DFT results

Within DFT-r2SCAN, tetragonal ScNb2Ga4 in I4/mmm is found to have a colour parameter L* of 73, a color coordinate a* of 0.00, a CIELAB yellow-blue coordinate b* of -3 and a metric chroma C*ab of 3. Within DFT-r2SCAN, Mo2NiB2 in Immm is found to have an ε2 at 0.5 eV excluding the intraband (Drude) term of 74, an ε2 at 0.75 eV excluding the intraband (Drude) term of 53, an ε2 at 1 eV excluding the intraband (Drude) term of 41, an ε2 at 1.25 eV excluding the intraband (Drude) term of 34, an ε2 at 1.5 eV excluding the intraband (Drude) term of 28 and an ε2 at 2 eV excluding the intraband (Drude) term of 27. TiPd5Sn in P4/mmm was studied in DFT-r2SCAN, where its free-carrier plasma frequency equals 2.46 eV, its √⟨v_F²⟩ equals 4.28 ×10⁵ m/s, its ρ0 × λ equals 39.5 ×10⁻¹⁶ Ω m², its min. plasma freq. equals 2.46 eV, its largest intraband plasma frequency equals 2.47 eV and its resistivity scaling figure of merit ρλ for the best axis equals 38.6 ×10⁻¹⁶ Ω m². Within DFT-r2SCAN, PbSnTe2 in R3m is found to have a powder d_eff of 368 pm/V, a maximum second-order NLO coefficient d for co-polarized fundamental and SH waves of 756 pm/V and a Miller δ of 0.054 pm/V.